Formula & Space group & Theory & Remark & Mixing energy relative to Ti5Ni3 and Ti5Cu3 in the Im-3m structure [meV/atom] \\
\hline
Ti5CuNi2 & I4/mmm & WC & doubtful: it includes the strain energy of another functional's geometry & 6.145 \\